{"compound": "La2AgSn", "space_group": "P4/mmm, No. 123", "method": "DFT-r2SCAN", "net spin moment [μB per atom]": 0.1}
{"compound": "RhCo2Ni(11-20) slab", "space_group": "P3m1, No. 156", "system": "3.8 Å thick film", "method": "DFT-HSE06", "net spin moment [μB per atom]": 1.5}